DFT results

compound; symmetry; functional; result
Cu2 H2 K1 O10 S2; C2/m; r²SCAN; "average net Bader charge per K atom 0.90 e; average net Bader charge per Cu atom 1.36 e; average net Bader charge per H atom 0.62 e; average net Bader charge per S atom 4.06 e; average net Bader charge per O atom -1.30 e"
Rb3Ac3NpS8; R-3m; r2SCAN+rVV10; "average net Bader charge per Rb atom 0.82 e; average net Bader charge per Ac atom 2.07 e; average net Bader charge per Np atom 2.07 e; average net Bader charge per S atom -1.34 e"
Al1 Ir1 Ni1 Ta1; F-43m; r²SCAN; "average net Bader charge per Ta atom 1.44 e; average net Bader charge per Ni atom -0.57 e; average net Bader charge per Ir atom -2.76 e; average net Bader charge per Al atom 1.90 e"
Ag1 F6 Si1; P-1; r²SCAN; "average net Bader charge per Ag atom 1.38 e; average net Bader charge per Si atom 3.41 e; average net Bader charge per F atom -0.80 e"
Ba2 O8 P2 Sr1; R-3m; r²SCAN; "average net Bader charge per Ba atom 1.64 e; average net Bader charge per Sr atom 1.70 e; average net Bader charge per P atom 3.85 e; average net Bader charge per O atom -1.59 e"
Co3Ni2Ga3; Pm; r²SCAN; "average net Bader charge per Co atom -0.05 e; average net Bader charge per Ni atom -0.34 e; average net Bader charge per Ga atom 0.27 e"
Cl6 K1 Li1 V1; C2; r2SCAN+U+rVV10; "average net Bader charge per K atom 0.88 e; average net Bader charge per Li atom 0.91 e; average net Bader charge per V atom 1.96 e; average net Bader charge per Cl atom -0.62 e"
Ag3 Ge1 Pd6; P21/m; r²SCAN; "average net Bader charge per Pd atom -0.15 e; average net Bader charge per Ag atom 0.11 e; average net Bader charge per Ge atom 0.58 e"
Sr2IO6; P4/mnc; r²SCAN; "average net Bader charge per Sr atom 1.68 e; average net Bader charge per I atom 3.64 e; average net Bader charge per O atom -1.17 e"
Sc5IrAu4; P4/mmm; r²SCAN; "average net Bader charge per Sc atom 1.66 e; average net Bader charge per Ir atom -1.86 e; average net Bader charge per Au atom -1.61 e"
Ru1 Ta14 Ti1; Cmmm; r²SCAN; "average net Bader charge per Ti atom 1.02 e; average net Bader charge per Ta atom 0.04 e; average net Bader charge per Ru atom -1.58 e"
BaCuO2Cl; Cmcm; r²SCAN; "average net Bader charge per Ba atom 1.64 e; average net Bader charge per Cu atom 1.27 e; average net Bader charge per O atom -1.04 e; average net Bader charge per Cl atom -0.82 e"
Ca2 Eu1 O6 Ru1; Pc; r²SCAN; "average net Bader charge per Ca atom 1.58 e; average net Bader charge per Eu atom 2.04 e; average net Bader charge per Ru atom 2.15 e; average net Bader charge per O atom -1.22 e"
AuSn2As3; Cc; r2SCAN+rVV10; "average net Bader charge per Au atom -0.28 e; average net Bader charge per Sn atom 0.76 e; average net Bader charge per As atom -0.42 e"
Sc4NiC2; Cmcm; r²SCAN; "average net Bader charge per Sc atom 1.59 e; average net Bader charge per Ni atom -1.88 e; average net Bader charge per C atom -2.23 e"
Ca1 Cu2 La3; Pmc21; r²SCAN; "average net Bader charge per Ca atom 1.22 e; average net Bader charge per La atom 0.83 e; average net Bader charge per Cu atom -1.86 e"
Ga1 Ge3 Pd4 Y2; P-4m2; r²SCAN; "average net Bader charge per Y atom 1.79 e; average net Bader charge per Pd atom -0.87 e; average net Bader charge per Ga atom 0.27 e; average net Bader charge per Ge atom -0.12 e"
Au1 Ba1 Ca2 Sr1; P4/mmm; r²SCAN; "average net Bader charge per Ba atom 0.85 e; average net Bader charge per Sr atom 0.10 e; average net Bader charge per Ca atom 0.86 e; average net Bader charge per Au atom -2.66 e"
Ni1 Sb5 Y10; Pmc21; r2SCAN+rVV10; "average net Bader charge per Y atom 1.32 e; average net Bader charge per Ni atom -2.78 e; average net Bader charge per Sb atom -2.08 e"
H4 Li1 N2 Rb1; Pnma; r2SCAN+rVV10; "average net Bader charge per Rb atom 0.83 e; average net Bader charge per Li atom 0.88 e; average net Bader charge per N atom -1.43 e; average net Bader charge per H atom 0.29 e"
Al8 Sc1 Y3; P3m1; r²SCAN; "average net Bader charge per Y atom 1.38 e; average net Bader charge per Sc atom 1.36 e; average net Bader charge per Al atom -0.69 e"
BaPt2ZnSn; I-4m2; r²SCAN; "average net Bader charge per Ba atom 1.32 e; average net Bader charge per Pt atom -1.16 e; average net Bader charge per Zn atom 0.42 e; average net Bader charge per Sn atom 0.59 e"
CsSbCl6; C2/c; r2SCAN+rVV10; "average net Bader charge per Cs atom 0.89 e; average net Bader charge per Sb atom 2.36 e; average net Bader charge per Cl atom -0.54 e"
Ca2 Ga4 Ge1 Zn3; P-4m2; r²SCAN; "average net Bader charge per Ca atom 1.39 e; average net Bader charge per Zn atom -0.30 e; average net Bader charge per Ga atom -0.34 e; average net Bader charge per Ge atom -0.53 e"